{"compound": "CdCl6Sn2", "space_group": "P-31m", "method": "PET-OMat-S (machine-learned potential)", "unit-cell volume (Z = 1) [Å³]": 262.7}
{"compound": "Al3Fe8", "space_group": "R-3m", "method": "PBEsol", "unit cell volume (hexagonal axes) [Å³]": 379.3, "number of formula units Z": 3}
{"compound": "Pr4Pt3Te", "space_group": "P6_3/mmc", "method": "r2SCAN+rVV10", "unit cell volume [Å³]": 448.5, "number of formula units Z": 2}
{"compound": "NbTa6", "space_group": "R-3", "method": "r2SCAN", "unit cell volume (hexagonal axes) [Å³]": 379.2, "number of formula units Z": 3, "volume per atom [Å³]": 18.06}
{"compound": "Cd2MgSe3", "space_group": "P-3m1", "method": "r2SCAN", "volume of the unit cell (6 atoms) [Å³]": 133.2}
{"compound": "HfN3NbZr", "space_group": "Fmm2", "method": "PET-MAD-S 1.6 (machine-learned potential)", "unit-cell volume (24 atoms) [Å³]": 278.3}
{"compound": "millerite (NiS)", "space_group": "R3m", "method": "r2SCANh", "unit-cell volume (hexagonal axes, 18 atoms) [Å³]": 261.5}
{"compound": "ZrTaSi4", "space_group": "Pmma", "method": "PBE", "unit cell volume (Z = 2) [Å³]": 191.6}
{"compound": "Cs8Ga7H4MnO20", "space_group": "P1", "method": "r2SCAN+rVV10", "cell volume (40 atoms) [Å³]": 671.6}
{"compound": "GaS", "space_group": "C2/m", "method": "r2SCAN+D4", "unit cell volume (24 atoms) [Å³]": 523.9, "volume per atom [Å³]": 21.83}
{"compound": "C15 HfV2", "space_group": "Fd-3m", "method": "RPBE", "cell volume (Z = 8) [Å³]": 402.1}
{"compound": "Zr5Cr", "space_group": "C2/m", "method": "r2SCAN", "volume of the unit cell [Å³]": 264.7, "number of formula units Z": 2}
{"compound": "LiAgIn2", "space_group": "Fm-3m", "method": "PBEsol", "volume of the unit cell [Å³]": 307.8, "number of atoms in the cell": 16}
{"compound": "PtV5", "space_group": "Cmmm", "method": "HSE06", "unit cell volume (12 atoms) [Å³]": 158.3}
{"compound": "NiSi4Ti", "space_group": "R-3m", "method": "PET-OMat-S (machine-learned potential)", "unit-cell volume (hexagonal axes, 18 atoms) [Å³]": 267.1}
{"compound": "SbScSeTe2", "space_group": "C2/m", "method": "rVV10", "conventional cell volume (Z = 4) [Å³]": 618.1}
{"compound": "GdFeGe2", "space_group": "Cmcm", "method": "MACE-MPA-0 (machine-learned potential)", "unit cell volume [Å³]": 299.0, "number of atoms in the cell": 16}
{"compound": "Cl6HIrRb", "space_group": "Pm", "method": "r2SCAN+rVV10", "unit cell volume (9 atoms) [Å³]": 229.0, "volume per atom [Å³]": 25.44}
{"compound": "Ga3Hf3Sb3Ti7", "space_group": "P-62m", "method": "r2SCAN+rVV10", "cell volume V [Å³]": 291.0, "number of atoms in the cell": 16}
{"compound": "AlGa3N2Sb2", "space_group": "P3m1", "method": "HSE06", "volume of the unit cell [Å³]": 143.0, "number of formula units Z": 1}
{"compound": "Ba3O8Ta2", "space_group": "R-3m", "method": "PET-OMAD-S (machine-learned potential)", "unit cell volume (hexagonal axes) [Å³]": 670.4, "number of atoms in the cell": 39}
{"compound": "Na2MoO4", "space_group": "Fd-3m", "method": "SCAN", "unit-cell volume [Å³]": 731.9, "number of atoms in the cell": 56}
{"compound": "CdO2Sn", "space_group": "P4/nmm", "method": "rev-vdW-DF2", "unit cell volume (Z = 2) [Å³]": 142.9}
{"compound": "CrLiMo2O8", "space_group": "P1", "method": "r2SCAN+U", "unit cell volume (12 atoms) [Å³]": 128.6}